{"formula": "Ga2NSb", "sg": "P3m1", "xc": "PBE", "unit-cell volume [Å³]": 152.1, "number of formula units Z": 2, "volume per atom [Å³]": 19.02}
{"formula": "Ag3SbO4", "sg": "P4122", "xc": "SevenNet-0 (machine-learned potential)", "volume of the unit cell (32 atoms) [Å³]": 468.2}
{"formula": "Zr8N5", "sg": "P-4m2", "xc": "r2SCAN", "unit-cell volume (Z = 1) [Å³]": 194.6}
{"formula": "Na3As-type trisodium antimonide", "xc": "r2SCAN", "cell volume [Å³]": 232.2, "number of atoms in the cell": 8}
{"formula": "Sb2OTe2", "sg": "P4/nmm", "xc": "PBE+D4", "unit cell volume [Å³]": 262.5, "number of formula units Z": 2, "volume per atom [Å³]": 26.25}
{"formula": "Ca4CdAu3Zn8", "sg": "Cm", "xc": "MACE-MPA-0 (machine-learned potential)", "volume of the conventional unit cell [Å³]": 651.5, "number of formula units Z": 2}
{"formula": "SrTa2O6", "sg": "C2/m", "xc": "BEEF-vdW", "cell volume [Å³]": 275.0, "number of formula units Z": 2}
{"formula": "Sn6Ge7Pb3", "sg": "Pm", "xc": "PET-OMAD-S (machine-learned potential)", "volume of the unit cell (16 atoms) [Å³]": 486.8}
{"formula": "HfTa3N4", "sg": "P-6m2", "xc": "PBEsol", "volume of the conventional unit cell [Å³]": 85.14, "number of formula units Z": 1}
{"formula": "VAgCu2Te4", "sg": "P-42m", "xc": "r2SCAN", "unit cell volume (8 atoms) [Å³]": 223.0}
{"formula": "RhCaTlI6", "sg": "P312", "xc": "revPBE0", "unit cell volume (Z = 1) [Å³]": 399.5}
{"formula": "TiRhYO5", "sg": "Cmc21", "xc": "r2SCAN", "cell volume V [Å³]": 360.0, "number of atoms in the cell": 32}
{"formula": "Bi5Pd2Zr4Sb", "sg": "Fmm2", "xc": "PBEsol", "cell volume [Å³]": 1115, "number of atoms in the cell": 48}
{"formula": "AlZrSc2C", "sg": "P4/mmm", "xc": "LDA", "conventional cell volume (5 atoms) [Å³]": 86.98, "volume per atom [Å³]": 17.40}
{"formula": "TaLi5O5", "sg": "C2/m", "xc": "LAK", "unit cell volume (Z = 2) [Å³]": 217.2}
{"formula": "Pb2AgBa2AsTe3", "sg": "P-6m2", "xc": "r2SCAN+rVV10", "conventional cell volume (9 atoms) [Å³]": 304.9}